With r²SCAN, we obtain for As8 Cu1 Pt3 (R-3) a states at Fermi level with spin-orbit coupling of 0.32 per eV per atom.
Calculations on Pd1 Sn1 Te3 (P2_1/m) with r2SCAN+rVV10 yield a states at Fermi level with spin-orbit coupling of 0.39 per eV per atom.
With r²SCAN, we obtain for Ir1 Ni5 Sc6 (Cmmm) a states at Fermi level with spin-orbit coupling of 0.64 per eV per atom and a cohesive energy with spin-orbit coupling of 5.02 eV/atom.
Calculations on Sr2Au3P (Pmm2) with r²SCAN yield a states at Fermi level with spin-orbit coupling of 0.30 per eV per atom.
Calculations on Td-tantalum iridium telluride with r2SCAN+rVV10 yield a states at Fermi level with spin-orbit coupling of 0.13 per eV per atom.
Calculations on Au1 Ba2 Pd1 Sr6 (Fm-3m) with r²SCAN yield a states at Fermi level with spin-orbit coupling of 0.70 per eV per atom.
With r2SCAN+rVV10, we obtain for RbYbS2 (R-3m) a states at Fermi level with spin-orbit coupling of 0.51 per eV per atom.
Calculations on Au1 Sr2 Zn3 (Fmmm) with r²SCAN yield a states at Fermi level with spin-orbit coupling of 0.59 per eV per atom.
With r²SCAN, we obtain for Cu1 Nb5 Sn3 (P6_3/mcm) a states at Fermi level with spin-orbit coupling of 0.48 per eV per atom.
Calculations on Pt4AuZn (P4/mmm) with r²SCAN yield a states at Fermi level with spin-orbit coupling of 0.64 per eV per atom.
With r²SCAN, we obtain for Zr5GaSn3 (P63/mcm) a states at Fermi level with spin-orbit coupling of 0.62 per eV per atom.
With r²SCAN, we obtain for Rh5 Sb1 Sc2 (Pbam) a states at Fermi level with spin-orbit coupling of 0.53 per eV per atom.
With r²SCAN, we obtain for Mn2 Yb1 (Ama2) a states at Fermi level with spin-orbit coupling of 1.67 per eV per atom.
With r²SCAN, we obtain for Gd3IrGa2AlGe2 (Amm2) a states at Fermi level with spin-orbit coupling of 0.23 per eV per atom.
Calculations on Sc3Co2IrSn3 (P-62m) with r²SCAN yield a states at Fermi level with spin-orbit coupling of 0.43 per eV per atom.
With r²SCAN, we obtain for Fe1 Nb6 W5 (Immm) a states at Fermi level with spin-orbit coupling of 0.53 per eV per atom and a cohesive energy with spin-orbit coupling of 6.71 eV/atom.
With r²SCAN, we obtain for Mo2 Pt2 Rh5 (C2/m) a states at Fermi level with spin-orbit coupling of 0.83 per eV per atom.
Calculations on Sn4SbTe5 (I4/m) with r2SCAN+rVV10 yield a states at Fermi level with spin-orbit coupling of 0.47 per eV per atom.
With r²SCAN, we obtain for RhPt3Al2 (Pmc21) a states at Fermi level with spin-orbit coupling of 0.42 per eV per atom and a cohesive energy with spin-orbit coupling of 5.49 eV/atom.
Calculations on Ga3 La2 Pt1 (Pmm2) with r²SCAN yield a states at Fermi level with spin-orbit coupling of 0.78 per eV per atom.
With r²SCAN, we obtain for Li1 Ni1 Np2 S5 (Cmc2_1) a states at Fermi level with spin-orbit coupling of 0.47 per eV per atom.
With r²SCAN, we obtain for Mg3AuSn (Pmma) a states at Fermi level with spin-orbit coupling of 0.33 per eV per atom.
Calculations on HfTiSnC (P-3m1) with r²SCAN yield a states at Fermi level with spin-orbit coupling of 0.47 per eV per atom.
Calculations on Y3BiP2 (P-3m1) with r2SCAN+rVV10 yield a states at Fermi level with spin-orbit coupling of 0.25 per eV per atom.
With r²SCAN, we obtain for In1 Pd1 Pt1 Sr1 (R3m) a states at Fermi level with spin-orbit coupling of 0.43 per eV per atom.
With r2SCAN+rVV10, we obtain for potassium vanadium antimonide (P6/mmm) a states at Fermi level with spin-orbit coupling of 0.36 per eV per atom.
Calculations on Au1 Cu2 Mg2 Sc2 Zn1 (P-4m2) with r²SCAN yield a states at Fermi level with spin-orbit coupling of 0.54 per eV per atom.
Calculations on Ga2 Sn5 Y4 (P2/m) with r²SCAN yield a states at Fermi level with spin-orbit coupling of 0.25 per eV per atom.
Calculations on La2 Sb1 Se1 (R-3m) with r2SCAN+rVV10 yield a states at Fermi level with spin-orbit coupling of 0.43 per eV per atom.
With r²SCAN, we obtain for Ge3 La1 Os1 (I4mm) a states at Fermi level with spin-orbit coupling of 0.39 per eV per atom.
Calculations on MnRh2Pt (P4/mmm) with r²SCAN yield a states at Fermi level with spin-orbit coupling of 0.71 per eV per atom and a cohesive energy with spin-orbit coupling of 5.07 eV/atom.
Calculations on Ge2 S3 Sc6 Sn1 (C2/m) with r²SCAN yield a states at Fermi level with spin-orbit coupling of 0.29 per eV per atom.